With rVV10, we obtain for ZnPbTe2 (space group R3m) (under biaxial strain of +2% in the (0001) plane, other dimensions fixed) a softest optical mode frequency at q = 0 (negative if unstable) of 20.79 cm^-1.
Calculations on a (0 1 3)-oriented Ba2Sb2Te5 surface (space group P2_12_12_1) with r2SCAN yield a surface energy of 0.27 J/m2.
Calculations on C16H16Cl2N4 (space group P-1) with r²SCAN+rVV10 shifted to the HSE06 gap yield a static refractive index n(0) of 1.78, a high-frequency dielectric constant of 3.16, an optical constant n at 589 nm of 1.83, a long-wavelength Δn of 0.299, a Δn(589 nm) of 0.360 and an Abbe no. of 17.
With r2SCAN, we obtain for amorphous Mo52Ta36B12 (remark: a learned potential made the glass) a density of 12.219 g/cm3, a mean coordination number (MCN) of 12.447, an average bond distance of 2.848 Å and a formation energy E_f of 0.091 eV per atom.
With r2SCAN, we obtain for Ba2YGaO5 (space group P21/c) a computed minimum direct energy gap of 4.28 eV.
Calculations on Na10Se4S (space group I4/m) with r²SCAN+rVV10 yield a Se 4p electron count per atom (filled states) of 5.4, a band center ε_4p − E_VBM of occupied Se states of -0.62 eV, a S 3p electron count per atom (filled states) of 5.4 and a band center ε_3p − E_VBM of occupied S states of -0.78 eV.
With HSE06, we obtain for Nb3Cs4Si4O17 (space group C2/m) a computed minimum direct energy gap of 0.97 eV.
Calculations on Zn3PdTi8 (space group P4/mmm) with r2SCAN yield a density of states at the Fermi level of 0.78 per eV per atom.
With r2SCAN, we obtain for TcCa3O6 (space group R-3) a volume per atom of 13.7 Å³ per atom.
Calculations on BaPd4B (space group P6/mmm) with r2SCAN yield a K0 of 116 GPa.
Calculations on 2H-NbTe2 (space group P6_3/mmc) with r²SCAN+D3(BJ) yield a density of electronic states g(E) within roughly 0.4 eV on either side of the Fermi level of 0.741 states/eV per atom.
Calculations on Ho2NiB4O10 (space group P21/c) with r²SCAN+U yield a 1D u_rms(Ho) at 298 K of 0.055 Å, a 1D u_rms(Ni) at 298 K of 0.058 Å, a 1D u_rms(B) at 298 K of 0.058 Å and a 1D u_rms(O) at 298 K of 0.062 Å.
Calculations on InBSb2 (space group Pmm2) with HSE06 yield a softest optical mode frequency at q = 0 (negative if unstable) of -186.0 cm^-1.
Calculations on YbAgGe (space group P-62m) with r2SCAN yield an E_form of -0.57 eV per atom.
With r2SCAN, we obtain for a (1 1 0)-oriented Ni4MgCa surface (space group F-43m) (terminated by half a plane of Ni, with CaMgNi2 beneath) a Ni surface-atom displacement along the outward normal, referenced to the slab center of -0.22 Å.
Calculations on Ru5Sr2B4 (space group Fmmm) with r2SCAN yield a magnetization M of 0.00 μB/atom.
Calculations on RuFe3Nb2 (space group P6_3/mmc) with r2SCAN yield an E_form of -0.08 eV per atom.
With r²SCAN+rVV10, we obtain for a-Si0.79B0.13Al0.08O1.895 (remark: a learned potential made the glass) a density of 2.217 g/cm3, a Young's modulus of 61.788 GPa, an average cation CN of 3.875, an average bond distance of 1.603 Å and a formation energy E_f of -2.931 eV per atom.
With rev-vdW-DF2, we obtain for NO2 (space group P1) a density of 1.94 g/cm3 and a decomposition energy (negative if stable) of 84 meV atom⁻¹. In experiments on NO2 (solid, Im-3), the density is 1.979 g/cm³ (78 K).
With r²SCAN+rVV10, we obtain for La2Cl5 (space group P21/m) a mass-specific isochoric heat capacity at 298 K of 0.365 J g⁻¹ K⁻¹.
With r²SCAN+rVV10 and r²SCAN, we obtain for Ba2OTe (space group P4/nmm) an electron Fröhlich coupling constant of 1.98, a polaron binding energy E_pol (electron) of 58 meV, an electron effective mass including polaronic renormalisation of 0.58 m₀, a Fröhlich α (holes) of 3.85, a hole-polaron binding energy Eb of 117 meV and a ⟨ħω_LO⟩ of 29 meV.
With r2SCAN, we obtain for Sn4VHf (space group I4/mcm) a D(EF) with spin-orbit interaction of 0.41 per eV per atom.
With r2SCAN, we obtain for AlMg3Ba2 (space group R-3m) a K0 of 27 GPa.
With HSE06, we obtain for PbLiBr3 (space group Pm-3m) a volume per atom of 41.2 Å³ per atom.